Within r²SCAN, monoclinic Ni3Sb2Te2 (Cm) is found to have a cell volume V of 277.5 Å³ and a number of atoms in the cell of 14.
trigonal Pt2AgGa2 (P-3m1) was studied in PBEsol, where its cell volume V equals 84.44 Å³ and its number of formula units Z equals 1.